{"formula": "NaLi2LaAs2", "sg": "P-3m1", "xc": "r2SCAN", "minimum lithium–arsenic bond distance d_min [Å]": 2.65, "minimum sodium–lithium bond distance d_min [Å]": 2.80, "minimum lanthanum–arsenic bond distance d_min [Å]": 3.14}
{"formula": "AuRhBa6", "sg": "C2/m", "xc": "r²SCAN+rVV10", "minimum barium–rhodium bond distance d_min [Å]": 3.04, "minimum barium–gold bond distance d_min [Å]": 3.24}
{"formula": "Al5Co4Ti", "sg": "P4/mmm", "xc": "r2SCAN", "minimum cobalt–aluminum bond distance d_min [Å]": 2.45, "minimum titanium–aluminum bond distance d_min [Å]": 2.83}
{"formula": "Ba4AlP4", "sg": "P42/nmc", "xc": "r²SCAN+rVV10", "minimum aluminum–phosphorus bond distance d_min [Å]": 2.41, "minimum barium–aluminum bond distance d_min [Å]": 3.27}
{"formula": "SnPd8As2", "sg": "P-1", "xc": "r2SCAN", "minimum palladium–arsenic bond distance d_min [Å]": 2.44, "minimum palladium–tin bond distance d_min [Å]": 2.70}
{"formula": "AuZr4C2", "sg": "Cmcm", "xc": "r2SCAN", "minimum zirconium–carbon bond distance d_min [Å]": 2.30, "minimum zirconium–gold bond distance d_min [Å]": 2.74}
{"formula": "PbAgSeF", "sg": "P4/nmm", "xc": "r2SCAN", "minimum lead–fluorine bond distance d_min [Å]": 2.55, "minimum silver–selenium bond distance d_min [Å]": 2.78}
{"formula": "AlNi2Ti2", "sg": "P4/mbm", "xc": "r2SCAN", "minimum titanium–nickel bond distance d_min [Å]": 2.45, "minimum nickel–aluminum bond distance d_min [Å]": 2.65}
{"formula": "Ti5Mn4Al", "sg": "P4/mmm", "xc": "r2SCAN", "minimum titanium–manganese bond distance d_min [Å]": 2.52, "minimum titanium–aluminum bond distance d_min [Å]": 2.77}
{"formula": "Zn4NaP3", "sg": "R-3m", "xc": "r2SCAN", "minimum zinc–phosphorus bond distance d_min [Å]": 2.34, "minimum sodium–phosphorus bond distance d_min [Å]": 3.03}
{"formula": "PaPuZr2N4", "sg": "P2/m", "xc": "r2SCAN", "minimum zirconium–nitrogen bond distance d_min [Å]": 2.26, "minimum protactinium–nitrogen bond distance d_min [Å]": 2.44, "minimum plutonium–nitrogen bond distance d_min [Å]": 2.49}
{"formula": "Zr2Sc6La", "sg": "P-6m2", "xc": "r2SCAN", "nearest-neighbour Sc–Sc distance [Å]": 3.06, "minimum scandium–zirconium bond distance d_min [Å]": 3.14, "nearest-neighbour La–La distance [Å]": 3.31}
{"formula": "Cu4Sr3Si4", "sg": "Immm", "xc": "r2SCAN", "nearest-neighbour Si–Si distance [Å]": 2.39, "minimum copper–silicon bond distance d_min [Å]": 2.41, "minimum strontium–copper bond distance d_min [Å]": 3.17}
{"formula": "Pt2Fe", "sg": "P63/mmc", "xc": "r2SCAN", "minimum iron–platinum bond distance d_min [Å]": 2.51, "nearest-neighbour Pt–Pt distance [Å]": 2.68}
{"formula": "kyawthuite (bismuth antimonate)", "xc": "r2SCAN", "minimum antimony–oxygen bond distance d_min [Å]": 1.96, "minimum bismuth–oxygen bond distance d_min [Å]": 2.27}
{"formula": "Mn4Li3KF12", "sg": "Im-3", "xc": "r²SCAN+U", "minimum lithium–fluorine bond distance d_min [Å]": 1.97, "minimum manganese–fluorine bond distance d_min [Å]": 2.12, "minimum potassium–fluorine bond distance d_min [Å]": 2.82}
{"formula": "Cu5PtPd6", "sg": "P2/m", "xc": "r2SCAN", "minimum palladium–copper bond distance d_min [Å]": 2.61, "minimum palladium–platinum bond distance d_min [Å]": 2.68}
{"formula": "AlBaNaF6", "sg": "Pna21", "xc": "r2SCAN", "minimum aluminum–fluorine bond distance d_min [Å]": 1.79, "minimum sodium–fluorine bond distance d_min [Å]": 2.29, "minimum barium–fluorine bond distance d_min [Å]": 2.60}
{"formula": "AgSbSCl2", "sg": "Cmcm", "xc": "r²SCAN+rVV10", "minimum silver–sulfur bond distance d_min [Å]": 2.45, "minimum antimony–sulfur bond distance d_min [Å]": 2.57, "minimum antimony–chlorine bond distance d_min [Å]": 2.72}
{"formula": "Al2Zn2Sc", "sg": "I4/mmm", "xc": "r2SCAN", "nearest-neighbour Zn–Zn distance [Å]": 2.31, "minimum zinc–aluminum bond distance d_min [Å]": 2.53, "minimum scandium–zinc bond distance d_min [Å]": 3.01}
{"formula": "C28H28N2O8", "sg": "P-1", "xc": "r²SCAN+rVV10", "minimum hydrogen–oxygen bond distance d_min [Å]": 1.04, "minimum carbon–hydrogen bond distance d_min [Å]": 1.08, "minimum carbon–oxygen bond distance d_min [Å]": 1.22, "minimum carbon–nitrogen bond distance d_min [Å]": 1.32, "nearest-neighbour C–C distance [Å]": 1.39}
{"formula": "Ir2CoTi3", "sg": "Cmmm", "xc": "r2SCAN", "minimum titanium–cobalt bond distance d_min [Å]": 2.59, "minimum titanium–iridium bond distance d_min [Å]": 2.63}
{"formula": "Ga2AuNb3", "sg": "Cmmm", "xc": "r2SCAN", "nearest-neighbour Nb–Nb distance [Å]": 2.75, "minimum gold–gallium bond distance d_min [Å]": 2.78}
{"formula": "Zn2CuSc", "sg": "Fm-3m", "xc": "r2SCAN", "minimum copper–zinc bond distance d_min [Å]": 2.68, "minimum scandium–zinc bond distance d_min [Å]": 2.68}
{"formula": "HoCoSi2", "sg": "Cmcm", "xc": "r2SCAN", "minimum cobalt–silicon bond distance d_min [Å]": 2.20, "minimum holmium–silicon bond distance d_min [Å]": 3.00}
{"formula": "PtPdSrBa", "sg": "Amm2", "xc": "r2SCAN", "minimum palladium–platinum bond distance d_min [Å]": 2.81, "minimum strontium–palladium bond distance d_min [Å]": 3.17, "minimum barium–platinum bond distance d_min [Å]": 3.25}
{"formula": "Co3InB", "sg": "Pm-3m", "xc": "r2SCAN", "minimum cobalt–boron bond distance d_min [Å]": 1.93, "minimum cobalt–indium bond distance d_min [Å]": 2.73}
{"formula": "Co3P4O16", "sg": "P21/c", "xc": "r²SCAN+U", "minimum phosphorus–oxygen bond distance d_min [Å]": 1.50, "minimum cobalt–oxygen bond distance d_min [Å]": 1.82}
{"formula": "LaRu2SbN", "sg": "Cmcm", "xc": "r2SCAN", "minimum ruthenium–nitrogen bond distance d_min [Å]": 1.84, "minimum ruthenium–antimony bond distance d_min [Å]": 2.65, "minimum lanthanum–nitrogen bond distance d_min [Å]": 2.82}
{"formula": "AlNa3P3O9N", "sg": "P213", "xc": "r2SCAN", "minimum phosphorus–oxygen bond distance d_min [Å]": 1.50, "minimum phosphorus–nitrogen bond distance d_min [Å]": 1.71, "minimum aluminum–oxygen bond distance d_min [Å]": 1.89, "minimum sodium–oxygen bond distance d_min [Å]": 2.32}
{"formula": "PdCs2Se8", "sg": "I41/acd", "xc": "r²SCAN+rVV10", "nearest-neighbour Se–Se distance [Å]": 2.35, "minimum palladium–selenium bond distance d_min [Å]": 2.44, "minimum cesium–selenium bond distance d_min [Å]": 3.61}
{"formula": "Ag13Al2", "sg": "P-1", "xc": "r2SCAN", "minimum silver–aluminum bond distance d_min [Å]": 2.80, "nearest-neighbour Ag–Ag distance [Å]": 2.82}